Simulation summary

Ca8CuZn2 (space group Cm) by DFT (r2SCAN) → number of interstitial electrons per formula unit 0.26
Sc₃ZnGa (space group Cmcm) by DFT (r2SCAN) → number of interstitial electrons per formula unit 0.25
Sc₃Zn₃N (space group Fd-3m) by DFT (r2SCAN) → number of interstitial electrons per formula unit 0.18
Sc₂OCl₃ (space group C2/m) by r2SCAN+rVV10 → number of interstitial electrons per formula unit 0.03
Ca₅Bi₃ (space group P6₃/mcm) by r2SCAN+rVV10 → number of interstitial electrons per formula unit 0.12
Sc₅MgIn₂ (space group Amm2) by DFT (r2SCAN) → number of interstitial electrons per formula unit 0.03
Tm₅Sb₃ (space group Pnma) by r2SCAN+rVV10 → number of interstitial electrons per formula unit 0.16
Ca₂Sb (space group P4/nmm) by r2SCAN+rVV10 → number of interstitial electrons per formula unit 0.27
Ca₄TaN₄ (space group P-1) by DFT (r2SCAN) → number of interstitial electrons per formula unit 0.30
SrMg₉Ga₃ (space group C2/m) by DFT (r2SCAN) → number of interstitial electrons per formula unit 0.80
Sc9In2Ga (space group P4/mmm) by DFT (r2SCAN) → number of interstitial electrons per formula unit 0.32
Gd₅Mg₃ (space group P4/mmm) by DFT (r2SCAN) → number of interstitial electrons per formula unit 0.06